Calculations on wurtzite Si0.5Ge0.5 [P63mc] with GFN1-xTB (tight binding) yield a cell volume V of 92.63 Å³, a number of atoms in the cell of 4 and a volume per atom of 23.16 Å³.
With MACE-MPA-0 (machine-learned potential), we obtain for cubic TaMo3 [Pm-3m] a cell volume V of 68.15 Å³ and a number of formula units Z of 1.
Calculations on Ag2Cu7Sn3 [P3m1] with DFT-PBEsol yield a cell volume V (Z = 1) of 179.4 Å³.
With DFT-r2SCAN, we obtain for orthorhombic Sc6Fe2Cu [Immm] a cell volume V of 710.6 Å³ and a number of formula units Z of 4.
Calculations on La2HfN2Se2 [I4/mmm] with DFT-r2SCAN yield a cell volume V of 281.8 Å³, a number of formula units Z of 2 and a volume per atom of 20.13 Å³.
With DFT-PBEsol, we obtain for InSnTe2 [P4/mmm] a cell volume V (4 atoms) of 120.8 Å³.
With r2SCAN+rVV10, we obtain for hexagonal WB2S4 [P63/mmc] a cell volume V (Z = 2) of 221.1 Å³ and a volume per atom of 15.79 Å³.
With PW91, we obtain for Pd2GeSi [Pmn21] a cell volume V of 128.3 Å³, a number of formula units Z of 2 and a volume per atom of 16.03 Å³.
Calculations on cubic MoO3 with PET-OMAD-S (machine-learned potential) yield a cell volume V (Z = 1) of 54.48 Å³.
With PET-MAD-S 1.6 (machine-learned potential), we obtain for orthorhombic Ca2TeF2 [Fmmm] a cell volume V of 392.4 Å³ and a number of atoms in the cell of 20.
Calculations on orthorhombic Nb3Si [Cmmm] with DFT-r2SCAN yield a cell volume V (Z = 2) of 135.3 Å³ and a volume per atom of 16.91 Å³.
With PET-OMAD-S (machine-learned potential), we obtain for cubic CdAu3 [Pm-3m] a cell volume V (Z = 1) of 69.82 Å³.
Calculations on CsHB2P2O9 [P21/c] with DFT-r2SCAN yield a cell volume V (Z = 4) of 754.2 Å³ and a volume per atom of 12.57 Å³.
Calculations on Zn11Fe2O14 [R3m] with r2SCAN+U yield a cell volume V (hexagonal axes, 81 atoms) of 938.8 Å³ and a volume per atom of 11.59 Å³.
With PET-MAD-S 1.6 (machine-learned potential), we obtain for rhombohedral MgCd4Se5 [R3m] a cell volume V (hexagonal axes) of 849.7 Å³ and a number of formula units Z of 3.
Calculations on β-SiC with optB88-vdW yield a cell volume V (8 atoms) of 83.66 Å³.
With DFT (LDA), we obtain for MgZrO3 [P4mm] a cell volume V (Z = 1) of 66.64 Å³.
Calculations on L10 CoPt [P4/mmm] with PET-OMat-S (machine-learned potential) yield a cell volume V (2 atoms) of 26.89 Å³.
Calculations on 2H-MoTe2 [P63/mmc] with r2SCAN+D4 yield a cell volume V of 155.3 Å³ and a number of formula units Z of 2.
With DFT-PBEsol, we obtain for tetragonal Ba2SrFeS6 [I4/m] a cell volume V (Z = 2) of 486.0 Å³.
With rev-vdW-DF2, we obtain for monoclinic HfSnS3Se [Cm] a cell volume V of 280.7 Å³ and a number of formula units Z of 2.
With DFT-r2SCAN, we obtain for RbScHgBr6 [P312] a cell volume V (9 atoms) of 332.4 Å³.
With DFT-HSE06, we obtain for Zr2TiAu [P4/mmm] a cell volume V (4 atoms) of 80.03 Å³.
Calculations on NaCl-type CaTe with DFT-r2SCAN yield a cell volume V of 259.8 Å³ and a number of atoms in the cell of 8.